r2SCAN meta-GGA predicts that Sc3Co2Ge4 [C2/m] has an energy above the convex hull of 0.0 meV/atom, a cohesive energy per atom of 4.78 eV per atom, a Fermi-level density of states of 0.53 per eV per atom, a γ_bare of 11.25 mJ/(mol K²) and a mass per unit volume of 6.09 g/cm3.

r2SCAN meta-GGA gives LaMg2Pd2Sn2 [R-3m] an energy above the convex hull of 39 meV/atom, a cohesive energy per atom of 3.85 eV per atom, a Fermi-level density of states of 0.45 per eV per atom, a γ_bare of 7.35 mJ/(mol K²), a mass per unit volume of 6.87 g/cm3 and a formation energy per atom including spin-orbit coupling of -0.697 eV per atom.

r2SCAN meta-GGA gives Ti3Nb [Amm2] an energy above the convex hull of 67 meV/atom, a cohesive energy per atom of 5.05 eV per atom, a Fermi-level density of states of 1.15 per eV per atom, a γ_bare of 10.84 mJ/(mol K²) and a mass per unit volume of 5.60 g/cm3. Experiment gives Ti0.75Nb0.25 (alloy) a Sommerfeld coefficient of 8.4 mJ/(mol K²) (low-temperature specific heat).

r2SCAN meta-GGA gives Rh3InPbS2 [R-3m] an energy above the convex hull of 23 meV/atom, a cohesive energy per atom of 4.47 eV per atom, a Fermi-level density of states of 0.23 per eV per atom, a γ_bare of 3.78 mJ/(mol K²), a mass per unit volume of 8.97 g/cm3 and a formation energy per atom including spin-orbit coupling of -0.537 eV per atom.

r2SCAN meta-GGA predicts that VFeSi2 [Immm] has an energy above the convex hull of 35 meV/atom, a cohesive energy per atom of 5.05 eV per atom, a Fermi-level density of states of 0.45 per eV per atom, a γ_bare of 4.20 mJ/(mol K²) and a mass per unit volume of 5.62 g/cm3.

r2SCAN+rVV10 gives Ti2IrSe6 [C2/m] an energy above the convex hull of 36 meV/atom, a cohesive energy per atom of 4.71 eV per atom, a Fermi-level density of states of 0.23 per eV per atom, a γ_bare of 4.95 mJ/(mol K²), a mass per unit volume of 6.47 g/cm3 and a formation energy per atom including spin-orbit coupling of -0.970 eV per atom.

r2SCAN+U gives In2Cr3O8 [C2/m] an energy above the convex hull of 25 meV/atom, a Fermi-level density of states of 0.32 per eV per atom, a γ_bare of 9.6 mJ/(mol K²) and a mass per unit volume of 5.88 g/cm3.

r2SCAN meta-GGA gives Ru4ZnP2 [Pnma] an energy above the convex hull of 0.0 meV/atom, a cohesive energy per atom of 5.23 eV per atom, a Fermi-level density of states of 0.17 per eV per atom, a γ_bare of 2.80 mJ/(mol K²) and a mass per unit volume of 9.47 g/cm3.

r2SCAN+rVV10 predicts that Pr5CuBi3 [P63/mcm] has an energy above the convex hull of 18 meV/atom, a Fermi-level density of states of 0.79 per eV per atom, a γ_bare of 16.74 mJ/(mol K²), a mass per unit volume of 8.71 g/cm3, a μ_net without 4f moments of 0.83 μB per formula unit and a formation energy per atom including spin-orbit coupling of -0.841 eV per atom.

r2SCAN meta-GGA predicts that NdRhIn [P-62m] has an energy above the convex hull of 6 meV/atom, a Fermi-level density of states of 0.71 per eV per atom, a γ_bare of 5.04 mJ/(mol K²) and a mass per unit volume of 8.95 g/cm3. Experimentally, it has a density of 9.1 g/cm³ (Fe2P type).

r2SCAN meta-GGA gives Cu2NiTi3S8 [R-3m] an energy above the convex hull of 0.0 meV/atom, a cohesive energy per atom of 4.72 eV per atom, a Fermi-level density of states of 0.08 per eV per atom, a γ_bare of 2.5 mJ/(mol K²) and a mass per unit volume of 3.96 g/cm3.

r2SCAN meta-GGA gives Y4NSe2S [P2/m] an energy above the convex hull of 46 meV/atom, a cohesive energy per atom of 5.68 eV per atom, a Fermi-level density of states of 0.35 per eV per atom, a γ_bare of 6.56 mJ/(mol K²) and a mass per unit volume of 5.57 g/cm3.